r2SCAN+rVV10 predicts that Mg1 Te1 (space group R3m) (300 K) has a cutoff frequency for 50% of the phonon heat transport of 35 cm^-1 and a cutoff frequency for 90% of the phonon heat transport of 78 cm^-1. DFT (PBEsol) predicts that Br2 Ca1 Cs2 I2 (space group I4/mmm) (remark: doubtful) has a hole effective mass (harmonic mean over directions) of 1.649 mₑ. r2SCAN meta-GGA predicts that Fe8 Hf3 Zn1 (space group R3m) has a magnetic moment of 1.3 μ_B/atom. r2SCAN+U+rVV10 predicts that Cr2 F12 Rb1 (space group P1) has a V/N of 13 Å³/atom. r2SCAN meta-GGA gives a randomly mixed alloy of Ca0.3La0.7Mg2Ni9 (space group R-3m) a V/N of 13 Å³/atom. PET-OMAD-S (machine-learned potential) predicts that Ge1 Mo1 Si3 W1 (space group P4/mmm) has a lowest Γ-point phonon frequency excluding acoustic modes (imaginary reported as negative) of 80.44 cm^-1. r2SCAN meta-GGA gives O2 Rb1 Yb1 (space group R-3m) a B0 of 91 GPa. the learned potential PET-MAD, at its own relaxed structure and not DFT's predicts that N4 Nb2 Sc1 Zn1 (space group P63/mmc) has an equilibrium volume predicted by a machine-learned interatomic potential of 10.97 Å³/atom, a MLIP formation energy (MLIP-relaxed structures) of -1.300 eV per atom and a ML-potential decomposition energy (negative if stable, all structures relaxed with the same potential) of 39 meV atom⁻¹.